Computed values

## K3WO(SH)S3 (Pmn21, #31)
r²SCAN+rVV10 results
mean Bader basin volume (K): 20.8 Å³
mean Bader basin volume (W): 14.2 Å³
mean Bader basin volume (O): 16.7 Å³
mean Bader basin volume (H): 6.3 Å³
mean Bader basin volume (S): 35.6 Å³

## MgCuP (F-43m)
HSE06 hybrid DFT results
calculated band gap: 1.56 eV

## α-magnesium nitride(110) surface, terminated by Mg2N over Mg2N2, from the bulk band edges
r2SCAN meta-GGA results
surface ionization energy: 4.55 eV

## TiAgCuSn (F-43m)
SCAN results
energy of formation: 0.03 eV per atom

## Ba4CaCu2Cr4F28 (C2, #5)
r²SCAN+U results
elastic constant (C11): 88.0 GPa
elastic constant (C12): 38.9 GPa
elastic constant (C13): 25.8 GPa
elastic constant (C22): 83.4 GPa
elastic constant (C23): 31.7 GPa
elastic constant (C33): 80.1 GPa

## cotunnite hafnia(010) surface, thickness t = 4.9 Å
HISS+SOC results
surface electron affinity: 2.22 eV
experimental value: HfO2 (phase not stated): surface electron affinity = 2.7 eV

## BaTiGe3O9 (P-6c2)
r2SCAN meta-GGA results
largest Pockels coefficient: 1.35 pm/V
largest n3r: 8.23 pm/V
largest n3r over the permittivity along the field: 0.73 pm/V

## BiCuO2F (Cc)
r²SCAN+rVV10 results
largest atomic moment: 0.62 μB
magnetisation: 0.00 T
lead of parallel spins over the best other order: -48.2 meV per magnetic atom

## SrAg6Zn6 (C2/m, #12), neutral Zn antisite on the Ag site (site 2 of 3), 26 atoms per supercell
r2SCAN meta-GGA results
mean outward shift of the defect site's first shell of neighbours: -0.019 Å
largest shift of a host atom: 0.079 Å

## wurtzite-derived manganese germanium nitride, absolute temperature 600 K
r2SCAN meta-GGA results
frequency below which heat is carried in 100 nm grains (50%): 96 cm-1
frequency below which heat is carried in 100 nm grains (90%): 219 cm-1

## 2H-AgGaO2 (P63/mmc), at 300 K
r2SCAN meta-GGA results
lattice thermal conductivity (a): 21 W/(m K)
lattice thermal conductivity (b): 21 W/(m K)
lattice thermal conductivity (c): 29 W/(m K)

## BaPdWO6 (P312), at 300 K
r2SCAN meta-GGA results
frequency below which heat is carried in 100 nm grains (50%): 58 cm-1
frequency below which heat is carried in 100 nm grains (90%): 221 cm-1